Simulation summary

rVV10 gives C$_{14}$H$_{16}$Cl$_2$N$_2$O$_6$ [P$\bar{1}$] a volume of the conventional unit cell (Z = 1) of 379.8 Å³ and a volume per atom of 9.495 Å³.
r²SCAN gives the copper zinc gallium selenide CuZn$_2$GaSe$_4$ [P$\bar{4}$2m] a volume of the conventional unit cell (Z = 1) of 178.0 Å³ and a volume per atom of 22.25 Å³.
GGA-PBE gives the lutetium oxide Lu$_2$O$_3$ [P$\bar{3}$m1] a cell volume V of 62.42 Å³ and a number of atoms in the cell of 5.
r2SCAN+D4 gives C2N4S2 [C2/m] a unit cell volume of 253.4 Å³ and a number of formula units Z of 2.
r²SCAN predicts that Hf3Ti2TaN6 [R3m] has a unit cell volume (hexagonal axes) of 387.4 Å³ and a number of formula units Z of 3.
DFT-LDA gives Sr$_2$Cu$_2$HgO$_2$Se$_2$ [I4/mmm] a unit-cell volume of 315.1 Å³ and a number of formula units Z of 2.
PET-OMAD-S (machine-learned potential) gives MoSi2-type Ti2Pd [I4/mmm] a cell volume (6 atoms) of 93.21 Å³.
r2SCANh gives bunsenite (NiO) a unit cell volume of 72.08 Å³ and a number of atoms in the cell of 8.
r²SCAN gives the thorium platinum boride ThPt$_3$B [P4mm] a unit cell volume (5 atoms) of 83.35 Å³.
DFT-LDA gives Nb$_4$B$_2$SnGe [P$\bar{6}$m2] a cell volume V of 119.7 Å³ and a number of formula units Z of 1.
r²SCAN gives WVGeSi$_3$ [Cm] a cell volume of 161.5 Å³ and a number of formula units Z of 2.
r²SCAN predicts that the Ba-Ca-Ag compound Ba$_2$Ca$_3$Ag$_2$ [C2/m] has a cell volume of 543.9 Å³ and a number of atoms in the cell of 14.
r²SCAN gives the cobalt thorium sulfide CoThS$_3$ [Cmcm] a conventional cell volume of 394.6 Å³, a number of formula units Z of 4 and a volume per atom of 19.73 Å³.
SCAN predicts that the strontium palladium bismuth phosphide SrPd$_2$BiP [Fmm2] has a unit-cell volume of 433.4 Å³, a number of formula units Z of 4 and a volume per atom of 21.67 Å³.
PET-OMat-S (machine-learned potential) predicts that CeZr3O8 [Amm2] has a conventional cell volume of 289.7 Å³ and a number of formula units Z of 2.
r2SCAN+rVV10 gives Cs$_{12}$LiAg$_5$BiTa$_5$Te$_{20}$Se$_4$ [F222] a unit cell volume (192 atoms) of 7551 Å³.
mBEEF predicts that LiCuF2 [R-3m] has a cell volume V (hexagonal axes) of 128.2 Å³ and a number of formula units Z of 3.
PET-OMAD-S+D3(BJ) (machine-learned potential) gives WSSe [Cm] a volume of the unit cell of 318.9 Å³ and a number of formula units Z of 6.
r2SCAN+D3(BJ) predicts that the hafnium tin selenide Hf$_2$SnSe$_6$ [P$\bar{3}$m1] has a volume of the conventional unit cell of 230.5 Å³ and a number of formula units Z of 1.
HSEsol predicts that the cesium sodium phosphide Cs$_2$NaP$_7$ [Cm] has a conventional cell volume of 579.8 Å³ and a number of atoms in the cell of 20.
GFN1-xTB (tight binding) predicts that AlB$_5$N$_5$P [P3m1] has a unit cell volume (12 atoms) of 117.5 Å³ and a volume per atom of 9.790 Å³.
GGA-PBEsol predicts that nine-layer rhombohedral BaRuO$_3$ has a volume of the unit cell (hexagonal axes, 45 atoms) of 603.0 Å³.
r2SCAN+rVV10 predicts that the copper aluminum tin phosphide CuAlSn$_2$P$_4$ [I$\bar{4}$] has a unit cell volume of 349.3 Å³ and a number of formula units Z of 2.
GGA-PBEsol gives the hafnium vanadium niobium nitride Hf$_2$VNbN$_4$ [P3m1] a unit-cell volume (8 atoms) of 83.47 Å³ and a volume per atom of 10.43 Å³.
GGA-PBE predicts that monoclinic BaBiO$_3$ [C2/m] has a unit-cell volume of 341.4 Å³ and a number of atoms in the cell of 20.
r2SCANh gives the yttrium iron oxide YFeO$_3$ [R3c] a unit cell volume (hexagonal axes) of 346.8 Å³, a number of formula units Z of 6 and a volume per atom of 11.56 Å³.
r²SCAN gives the Li-Mg-Ga compound LiMgGa [P$\bar{6}$2m] a unit-cell volume of 159.3 Å³ and a number of formula units Z of 3.
rev-vdW-DF2 gives Nb a volume of the unit cell of 35.66 Å³ and a number of atoms in the cell of 2.
PET-OMAD-S (machine-learned potential) predicts that Na$_2$ZnSiS$_2$Se$_2$ [Fmm2] has a unit-cell volume of 767.3 Å³ and a number of atoms in the cell of 32.
PET-OMat-S+D3(BJ) (machine-learned potential) predicts that Na3Cu3P2Se7S [P1] has a volume of the conventional unit cell of 353.0 Å³ and a number of formula units Z of 1.
r2SCAN+rVV10 gives the rubidium silver zinc bromide RbAg$_2$Zn$_2$Br$_7$ [R32] a unit-cell volume (hexagonal axes, 36 atoms) of 1499 Å³.
r²SCAN gives B2 TiRu [Pm-3m] a cell volume V of 28.93 Å³, a number of formula units Z of 1 and a volume per atom of 14.46 Å³.